DFT results

| Formula | Theory | Remark | Total thermal conductivity at room temperature [W/m·K] | Electronic contribution to the thermal conductivity at room temperature [W/m·K] | Phonon thermal conductivity at room temperature [W/m·K] |
|---|---|---|---|---|---|
| amorphous tungsten-boron-nitrogen (50 at.% W, 40 at.% B and 10 at.% N) | r2SCAN meta-GGA | a learned potential made the glass; this method failed its lab check | 4.23 | 3.73 | 0.50 |